Simulation summary

Q: What does r2SCAN give for the ordered Ge$_{0.5}$Si$_{0.5}$S$_2$(1 0 0) surface (No. 82)?
A: The surface energy γ is 0.47 J/m².

Task: estimate the r2SCAN + spin-orbit coupling result for V$_2$CrMn$_5$B$_2$ (No. 127).
Answer: μ$_{orb}$ of V (spins ∥ c) -0.025 Bohr magnetons and orbital contribution to the V magnetic moment with spins oriented along the a axis -0.025 Bohr magnetons

Task: estimate the r2SCAN+rVV10 result for Ni (111) bonded to zircon-structured ZrSiO$_4$ (101) (remark: this method failed a lab check: a work of adhesion's change between two substrates).
Answer: interfacial work of separation 1.46 J/m², adhesion energy W$_{ad}$ (capped at twice the metal's surface energy) 1.46 J/m² and contact angle θ 114 °

Task: estimate the r2SCAN + spin-orbit coupling result for electrons in elpasolite Cs2LiYCl6 (Fm-3m).
Answer: peak relaxation-time-normalized power factor at room temperature 16 ×10¹⁰ W/(m K² s), peak relaxation-time-normalized power factor at 600 K 32 ×10¹⁰ W/(m K² s) and peak relaxation-time-normalized power factor at 900 K 37 ×10¹⁰ W/(m K² s)

Q: What does r2SCAN give for K$_3$Ta$_2$O$_7$ (No. 139)?
A: The incompressibility is 106 GPa.

Q: What does PBEsol give for a neutral Ti-on-As antisite in Ti4As3 (I-43d) (28-atom cell, As-rich)?
A: The formation energy is 5.11 eV.

Q: What does r2SCAN give for LaNiP$_2$ (No. 119)?
A: The average interband ε₂ between 800 and 2500 nm is 19.

Task: estimate the r2SCAN result for Ca$_5$As$_4$P$_4$ (No. 12).
Answer: mean force-constant self-term for Ca 74 N/m, mean force-constant self-term for As 120 N/m and mean force-constant self-term for P 175 N/m

Task: estimate the r2SCAN-L result for the Te$_{W}$ defect in WAs$_2$ (No. 12) (site fraction 1/12) (remark: doubtful: it includes the strain energy of another functional's geometry).
Answer: substitution energy 2.98 eV

Task: estimate the r2SCAN with HSE06 band edges result for the La$_{Ca}$ defect in Ca$_2$BiO$_2$(AsO$_4$) (No. 36) (optimal growth conditions for forming the defect).
Answer: formation energy with the Fermi level at midgap 0.35 eV

Q: What does r2SCAN+rVV10 give for Sr6AuN (C2/m)?
A: The net magnetic moment μ is 0.05 μB/atom.

Task: estimate the RPA@r2SCAN result for KYSeTe (No. 160).
Answer: ΔH$_f$ -1.84 eV per atom

Task: estimate the r2SCAN result for non-crystalline Ge$_{0.44}$Te$_{0.29}$Se$_{0.27}$ (remark: a learned potential made the glass).
Answer: static dielectric constant 25.324

Task: estimate the r2SCAN+rVV10 result for Cs$_2$LaPuSe$_4$ (No. 10).
Answer: main component V$_{zz}$ of the EFG tensor at La 5.11 ×10²¹ V/m², (V$_{xx}$ − V$_{yy}$)/V$_{zz}$ at the La site 0.16, magnitude of the La quadrupole coupling constant 25.5 MHz and max. NQR freq. (La) 5.44 MHz

Task: estimate the r2SCAN result for NiPd5Ag2 (P2/m).
Answer: lowest Γ-point phonon frequency excluding acoustic modes (imaginary reported as negative) 58.51 cm^-1

Q: What does r2SCAN give for NiPd4In (C2/m) (remark: metallic, and in good metals electrons carry most of the heat)?
A: The Pugh's ductility index (B/G) is 3.54, the compressional wave velocity is 4.52 km s⁻¹, the transverse acoustic velocity is 2.05 km s⁻¹, the mean acoustic wave velocity is 2.31 km s⁻¹, the Debye temperature θ$_D$ is 279 K and the minimum lattice thermal conductivity is 0.79 W/mK.